LDA predicts that rock-salt ScAs [Fm3̄m] has a directionally averaged linear coefficient of thermal expansion (CTE) at 300 K of 9.829 10⁻⁶/K, a Grüneisen parameter at 300 K of 1.472, a Cp (300 K) of 46.94 J/(mol K) and a third-law entropy at 298.15 K of 57.78 J/(mol K).